First-principles data

Within r²SCAN+D3(BJ)-ATM, monoclinic RbAgAu2Se2 [C2/m, No. 12] is found to have a cell volume of 344.8 Å³, a number of formula units Z of 2 and a volume per atom of 28.74 Å³.

monoclinic Ag2HgSiSe3Te [Cm, No. 8] was studied in PET-MAD-S 1.6 (machine-learned potential), where its cell volume V equals 434.3 Å³, its number of formula units Z equals 2 and its volume per atom equals 27.14 Å³.

Within PBEsol+D3(BJ), rhombohedral Ba2SbBr [R-3m, No. 166] is found to have a cell volume (hexagonal axes, Z = 3) of 451.5 Å³.

Sr2FeAs2 [Ibam] was studied in r²SCAN+rVV10, where its cell volume V equals 523.4 Å³, its number of atoms in the cell equals 20 and its volume per atom equals 26.17 Å³.

Within LDA, trigonal Sn6O [P-31m, No. 162] is found to have a cell volume V (7 atoms) of 161.5 Å³.

Within SevenNet-l3i5 (machine-learned potential), orthorhombic ZrNiSi2 [Cmcm, No. 63] is found to have a unit cell volume of 235.1 Å³ and a number of atoms in the cell of 16.

tetragonal YSc7In4N12 [I4mm, No. 107] was studied in PBEsol, where its volume of the conventional unit cell equals 572.8 Å³ and its number of atoms in the cell equals 48.

Within HSE06, SnSiGe2 [Pmc21] is found to have a cell volume V of 197.9 Å³, a number of atoms in the cell of 8 and a volume per atom of 24.74 Å³.

Within vdW-DF-C09, tetragonal MgPt5As [P4/mmm, No. 123] is found to have a unit cell volume (7 atoms) of 111.2 Å³.

triclinic TiSe2Cl2 [P-1, No. 2] was studied in HSE06+D3, where its cell volume equals 236.6 Å³, its number of atoms in the cell equals 10 and its volume per atom equals 23.66 Å³.

rhombohedral SnMgSeTe [R3m, No. 160] was studied in LDA, where its conventional cell volume (hexagonal axes) equals 372.4 Å³, its number of formula units Z equals 3 and its volume per atom equals 31.03 Å³.

Pb3ZrO5 [P-1] was studied in r²SCAN+rVV10, where its cell volume (Z = 2) equals 320.2 Å³.

Within PBEsol, Ti2TaAlC2 [P63mc] is found to have a unit-cell volume (Z = 2) of 151.1 Å³ and a volume per atom of 12.59 Å³.

Within PBEsol, Ir2Co4AlGa5 [I4/mmm] is found to have a volume of the conventional unit cell (24 atoms) of 293.3 Å³.

Within r²SCAN+rVV10, Na2ScIn3Te6 [P-3m1] is found to have a cell volume V (12 atoms) of 350.4 Å³.

cubic RuPdSi [F-43m, No. 216] was studied in SOGGA, where its volume of the conventional unit cell (12 atoms) equals 174.0 Å³.

AuSbF6 [P-1] was studied in PBE0, where its cell volume (8 atoms) equals 166.2 Å³.

monoclinic FeCo2In3Ga [C2/m, No. 12] was studied in SevenNet-l3i5 (machine-learned potential), where its cell volume V (14 atoms) equals 232.1 Å³.

AuIn [P4/mmm] was studied in PET-OMat-S (machine-learned potential), where its unit cell volume (Z = 1) equals 42.80 Å³ and its volume per atom equals 21.40 Å³.

orthorhombic Ba2Pd3P3 [Immm, No. 71] was studied in PBEsol, where its volume of the unit cell (Z = 4) equals 639.6 Å³.

cubic CdHg3S4 [P-43m, No. 215] was studied in PBE, where its conventional cell volume equals 208.8 Å³ and its number of formula units Z equals 1.

tetragonal CrPt2Cd [P4/mmm, No. 123] was studied in HSE06, where its unit cell volume equals 63.28 Å³, its number of atoms in the cell equals 4 and its volume per atom equals 15.82 Å³.

wurtzite boron monophosphide was studied in r2SCAN, where its unit cell volume (Z = 2) equals 46.55 Å³.

Within PET-MAD-S 1.6 (machine-learned potential), cubic calcium difluoride is found to have a cell volume (Z = 4) of 162.0 Å³.

Within r2SCAN, orthorhombic CsLu2F7 [Cmmm, No. 65] is found to have a volume of the unit cell of 337.1 Å³ and a number of formula units Z of 2.

orthorhombic ordered Ga0.2Al0.8P0.8As0.2 [Imm2, No. 44] was studied in HSE06, where its unit cell volume (20 atoms) equals 418.1 Å³.

Within PBEsol, Mo2Ru3 [P-3m1] is found to have a volume of the unit cell of 141.9 Å³ and a number of atoms in the cell of 10.

Within SCAN, tetragonal BAlN2 [P-4m2, No. 115] is found to have a unit-cell volume (Z = 1) of 32.12 Å³ and a volume per atom of 8.030 Å³.

Within rVV10, triclinic C20H18N4 [P-1, No. 2] is found to have a volume of the conventional unit cell of 390.9 Å³ and a number of atoms in the cell of 42.

tetragonal K4Ru2OF10 [I4/mmm, No. 139] was studied in r2SCAN, where its cell volume V (34 atoms) equals 554.5 Å³.

Within r2SCAN, LaSc3InN5 [R3m] is found to have a volume of the conventional unit cell (hexagonal axes, Z = 3) of 387.0 Å³.

Within r²SCAN+rVV10, tetragonal MnZn4Po5 [I-4, No. 82] is found to have a unit-cell volume (20 atoms) of 633.4 Å³.